{"compound": "In2Ti2O7", "space_group": "Fd-3m, #227", "system": "temperature: 300", "method": "self-consistent phonons (a learned potential corrected by r²SCAN, on DFT's structure as the potential relaxed it when warm)", "lowest static frequency in the superlattice at 300 K by SCPH in a potential corrected to r2SCAN [cm⁻¹]": -114, "static frequency of the softest mode that doubles the cell at 300 K by SCPH in a potential corrected to r2SCAN [cm⁻¹]": -114, "static frequency of the lowest optical mode at Γ at 300 K by SCPH in a potential corrected to r2SCAN [cm⁻¹]": -95, "anharmonicity σ at 300 K by SCPH in a potential corrected to r2SCAN": 0.54, "volume at 300 K by SCPH in a potential corrected to r2SCAN [Å³ per atom]": 11.36, "anharmonicity σ, without zero-point motion, at 300 K by SCPH in a potential corrected to r2SCAN": 0.60}
{"compound": "CsTlP2S6", "space_group": "Imm2, #44", "system": "temperature: 300", "method": "self-consistent phonons (a learned potential corrected by r²SCAN, on DFT's structure as the potential relaxed it when warm)", "lowest static frequency in the superlattice at 300 K by SCPH in a potential corrected to r2SCAN [cm⁻¹]": 8, "static frequency of the softest mode that doubles the cell at 300 K by SCPH in a potential corrected to r2SCAN [cm⁻¹]": 8, "static frequency of the lowest optical mode at Γ at 300 K by SCPH in a potential corrected to r2SCAN [cm⁻¹]": 23, "static frequency of the lowest optical mode at Γ, if it's polar, at 300 K by SCPH in a potential corrected to r2SCAN [cm⁻¹]": 23, "anharmonicity σ at 300 K by SCPH in a potential corrected to r2SCAN": 0.25, "vibrational free energy at 300 K by SCPH in a potential corrected to r2SCAN [meV per atom]": -23.2}